Simulation summary

When Ni at an interstitial site in 3C-SiC in #216 is calculated with HSE06 hybrid DFT (remark: further charges may be stable), the zero phonon line (electron capture at charge +1) is 1.57 eV, the relaxation energy (electron capture at charge +1) is 0.32 eV, the mean phonon energy (electron capture at charge +1) is 94 meV, the lower bound on the Huang Rhys factor (electron capture at charge +1) is 3.4, the classical barrier to nonradiative capture (electron capture at charge +1) is 1.22 eV and the emission peak if radiative (electron capture at charge +1) is 1.25 eV.

We ran r2SCAN meta-GGA on V₆CrGe in #38 and found that its electrons per atom (filled shells, Ge 4p) is 3.3 and its band centre from the Fermi level (filled shells, Ge 4p) is -3.78 eV.